{"compound": "K1 Pt2 S3", "space_group": "R-3m", "system": "Cl incorporated on the S sublattice", "method": "r²SCAN with HSE06 band edges", "transition level ε(0/+) measured from the VBM [eV]": 1.15, "transition level ε(0/+) measured down from the CBM [eV]": 0.96, "transition level ε(-/0) measured from the VBM [eV]": 1.79, "transition level ε(-/0) measured down from the CBM [eV]": 0.32}
{"compound": "aktashite (Cu6Hg3As4S12)", "system": "Cu on the As site, site 9b at 0.17 0.12 0.99", "method": "r²SCAN with HSE06 band edges", "remark": "further charges may be stable", "transition level ε(2-/-) measured from the VBM [eV]": 0.97, "transition level ε(2-/-) measured down from the CBM [eV]": 0.28}
{"compound": "Al4 Ca1 S7", "space_group": "Pmn21", "system": "Al self-interstitial", "method": "r²SCAN with HSE06 band edges", "remark": "further charges may be stable", "transition level ε(2+/3+) measured from the VBM [eV]": 0.90, "transition level ε(2+/3+) measured down from the CBM [eV]": 3.62, "transition level ε(+/2+) measured from the VBM [eV]": 2.26, "transition level ε(+/2+) measured down from the CBM [eV]": 2.26, "transition level ε(-/+) measured from the VBM [eV]": 3.78, "transition level ε(-/+) measured down from the CBM [eV]": 0.74}
{"compound": "Cu2 Hf1 Se3", "space_group": "C2/m", "system": "Cu self-interstitial", "method": "DD-RSH-CAM", "transition level ε(0/+) measured from the VBM [eV]": 1.41, "transition level ε(0/+) measured down from the CBM [eV]": 0.06}